Calculated properties

| Compound | Theory | ΔE$_{v}$ (Zr$_{2}$N$_{2}$S relative to InSb) [eV] | ΔE$_{c}$ (Zr$_{2}$N$_{2}$S relative to InSb) [eV] |
|---|---|---|---|
| β-Zr$_{2}$N$_{2}$S(0001)/cubic InSb(110) interface, coincidence cell 2 | r2SCAN+rVV10 with HSE06 band edges | -1.16 | 0.187 |